Simulation summary

With r²SCAN, we obtain for SrIr₂P₂ (C2/c) an elastic constant (C11) of 195 GPa, an elastic constant (C12) of 136 GPa, an elastic constant (C13) of 94.6 GPa, an elastic constant (C22) of 165 GPa, an elastic constant (C23) of 141 GPa and an elastic constant (C33) of 227 GPa.
With r²SCAN, we obtain for Ba₂ReO₅ (Pnma) an elastic constant (C11) of 144 GPa, an elastic constant (C12) of 48.5 GPa, an elastic constant (C13) of 51.8 GPa, an elastic constant (C22) of 171 GPa, an elastic constant (C23) of 56.0 GPa and an elastic constant (C33) of 152 GPa.
With r²SCAN, we obtain for Fe₂IrPd₂Pt₂ (C2/m) an elastic constant (C44) of 113 GPa, an elastic constant (C55) of 69.7 GPa, an elastic constant (C66) of 119 GPa, an elastic constant (C15) of -21.6 GPa, an elastic constant (C25) of 13.6 GPa and an elastic constant (C35) of 26.4 GPa.
Calculations on Ir5GaAl4 (P4/mmm) with r²SCAN yield an elastic constant (C11) of 377 GPa, an elastic constant (C12) of 188 GPa, an elastic constant (C13) of 195 GPa, an elastic constant (C33) of 358 GPa, an elastic constant (C44) of 128 GPa and an elastic constant (C66) of 131 GPa.
With r²SCAN, we obtain for La₃Ge₄Si₂ (C2/m) (remark: elastically unstable) an elastic constant (C44) of 21.8 GPa, an elastic constant (C55) of 23.2 GPa, an elastic constant (C66) of 14.5 GPa, an elastic constant (C15) of -10.1 GPa, an elastic constant (C25) of -10.1 GPa and an elastic constant (C35) of 12.5 GPa.
Calculations on CrBAsO (Pmc2₁) with r²SCAN yield an elastic constant (C11) of 387 GPa, an elastic constant (C12) of 72.5 GPa, an elastic constant (C13) of 38.2 GPa, an elastic constant (C22) of 202 GPa, an elastic constant (C23) of 86.8 GPa and an elastic constant (C33) of 173 GPa.
With r²SCAN, we obtain for MnAl₂Si (P6₃/mmc) an elastic constant (C11) of 257 GPa, an elastic constant (C12) of 119 GPa, an elastic constant (C13) of 45.7 GPa, an elastic constant (C33) of 259 GPa and an elastic constant (C44) of 88.4 GPa.
Calculations on ScNiPdAu (I4̄m2) with r²SCAN yield an elastic constant (C11) of 201 GPa, an elastic constant (C12) of 126 GPa, an elastic constant (C13) of 132 GPa, an elastic constant (C33) of 204 GPa, an elastic constant (C44) of 75.9 GPa and an elastic constant (C66) of 78.6 GPa.
Calculations on C₆H₆N₄O₃Pb (P1̄) with r²SCAN+rVV10 yield an elastic constant (C44) of 16.2 GPa, an elastic constant (C55) of 10.2 GPa, an elastic constant (C66) of 10.3 GPa, an elastic constant (C14) of -3.4 GPa, an elastic constant (C15) of 1.9 GPa and an elastic constant (C16) of 2.7 GPa.
Calculations on CuH₁₀As₄O₁₆ (P1̄) with r²SCAN+rVV10 yield an elastic constant (C11) of 93.6 GPa, an elastic constant (C12) of 26.7 GPa, an elastic constant (C13) of 21.5 GPa, an elastic constant (C22) of 69.9 GPa, an elastic constant (C23) of 22.1 GPa and an elastic constant (C33) of 58.6 GPa.
Calculations on Ta4Rh5Sb5 (I-4) with r²SCAN yield an elastic constant (C16) of -9.7 GPa.
Calculations on potassium trifluoroargentate(II) (Pnma) with r²SCAN yield an elastic constant (C44) of 10.2 GPa, an elastic constant (C55) of 22.2 GPa and an elastic constant (C66) of 15.7 GPa.
With r²SCAN, we obtain for Ca₂Ni₃AgAs₄ (P4̄m2) an elastic constant (C11) of 143 GPa, an elastic constant (C12) of 71.7 GPa, an elastic constant (C13) of 77.1 GPa, an elastic constant (C33) of 162 GPa, an elastic constant (C44) of 42.2 GPa and an elastic constant (C66) of 30.5 GPa.
Calculations on V₆MnCo (P4/mmm) with r²SCAN yield an elastic constant (C11) of 256 GPa, an elastic constant (C12) of 152 GPa, an elastic constant (C13) of 80.9 GPa, an elastic constant (C33) of 309 GPa, an elastic constant (C44) of 57.2 GPa and an elastic constant (C66) of 118 GPa.
Calculations on MgCuAl₄ (Cmcm) with r²SCAN yield an elastic constant (C44) of 40.8 GPa, an elastic constant (C55) of 54.2 GPa and an elastic constant (C66) of 29.2 GPa.
With r²SCAN+rVV10, we obtain for Cd₃Zn₂TeSe₄ (Imm2) an elastic constant (C11) of 81.7 GPa, an elastic constant (C12) of 31.2 GPa, an elastic constant (C13) of 44.4 GPa, an elastic constant (C22) of 92.9 GPa, an elastic constant (C23) of 50.3 GPa and an elastic constant (C33) of 67.3 GPa.